Computed values

1. tetragonal YOF: r²SCAN (remark: has imaginary modes) electronic dielectric constant 3.18, index of refraction (n) 1.78, optical anisotropy Δn 0.094, sub-gap reflectivity R 0.079, electronic polarizability αe 4.13 Å³ per formula unit, highest polar LO phonon frequency 626 cm^-1 [measured: refractive index = 1.682 (tetragonal, at 589 nm, least principal value)]
2. MgCdSi₂As₄ [I-4], temp. 600 K: r²SCAN lattice contribution to the thermal conductivity along a within one grain of size 100 nm 2.5 W/m·K, lattice thermal conductivity along the b axis within a single 100 nm grain 2.5 W/m·K, single-grain lattice thermal conductivity κl (c axis, 100 nm grain) 2.0 W/m·K
3. CuVO3 [Im-3], -0.8% biaxial strain in the (111) plane: PBEsol reflectance at 589 nm 30.74 %, RI at 589 nm 1.658, imaginary part of the refractive index at 589 nm 1.584, RI at 193 nm 1.739, imaginary part of the refractive index at 193 nm 0.975
4. CrPd₉Sb₂ [P4/mmm]: HSE06 theoretical bandgap energy 0.00 eV
5. Cu5Sn4 [C2]: r²SCAN shear modulus μ 41 GPa, elastic modulus (E) 108 GPa
6. Hf₃Pt₅ [P4/mmm]: r²SCAN shear modulus μ 71.4 GPa, elastic modulus (E) 192 GPa, Poisson's ratio (μ) 0.34, crystal density 18 g cm⁻³, bulk modulus of elasticity 204 GPa, universal anisotropy 1.0
7. PuRu₂Si₂ [Fmmm], biaxially strained by +3.6% in the (001) plane: PBEsol (remark: not the ground state) unit-cell edge length a 5.994 angstrom, b-axis lattice constant 6.017 angstrom, lattice parameter c 9.361 angstrom, crystal density 9.884 g cm⁻³, nearest-neighbor distance averaged over all atoms 2.547 angstrom, minimum first-shell distance around Pu 3.160 angstrom
8. Ba₂MgPt₄Ge₃ [P-4m2]: r²SCAN mean net atomic charge of Ba from Bader analysis 1.28 e, mean net atomic charge of Mg from Bader analysis 1.54 e, mean net atomic charge of Pt from Bader analysis -1.19 e, mean net atomic charge of Ge from Bader analysis 0.22 e